Calculated properties

## rock-salt quicklime in Fm-3m
PBEsol, Reuss's bound at 300 K, on the crystal relaxed again in that results
bulk modulus K: 109 GPa
expt.: bulk modulus = 112 GPa (298 K, isothermal)

## AlMn₄F₁₅ in C2/c
r²SCAN+U results
bulk modulus K: 31 GPa

## C₈H₁₂N₂S₂Zn₂ in Cmc2₁
r²SCAN+rVV10 results
bulk modulus K: 30 GPa

## Cs₃HTe₂ in P2₁/c
r²SCAN+rVV10 results
bulk modulus K: 11 GPa

## Ag₂Sr₃As₄ in C2/m
r²SCAN+rVV10 results
bulk modulus K: 52 GPa

## SnBiAg₂Te₄ in P2/m
r²SCAN+rVV10 results
bulk modulus K: 58 GPa

## Zr3PdPt2In2Al in Amm2
r²SCAN results
bulk modulus K: 146 GPa

## In₃RhSc₄ in P4/mmm
r²SCAN results
bulk modulus K: 82 GPa

## Hf3RhCu2Al3 in P-62m
r²SCAN results
bulk modulus K: 150 GPa

## Zn₂AuIr in Cmmm
r²SCAN results
bulk modulus K: 184 GPa

## Ca4Ga3Ge in Pmm2
r²SCAN results
bulk modulus K: 43 GPa

## Sc5Ru4Ir in P4/mmm
r²SCAN results
bulk modulus K: 157 GPa